Computed values

Calculations on Sc3CuO [Cmcm] with anisotropic Eliashberg theory in r2SCAN yield an anisotropic Eliashberg Tc with the r2SCAN functional (incl. SOC correction, if any) of 1.9 K. Calculations on Ca2Pd6Be [Fm-3m] with anisotropic Eliashberg theory in r2SCAN yield an anisotropic Eliashberg Tc with the r2SCAN functional (incl. SOC correction, if any) of 0.0 K. With anisotropic Eliashberg theory in r2SCAN, we obtain for Li2CoSi3 [P63/mmc] (spin-orbit: if heavy) an anisotropic Eliashberg Tc with the r2SCAN functional (incl. SOC correction, if any) of 0.5 K.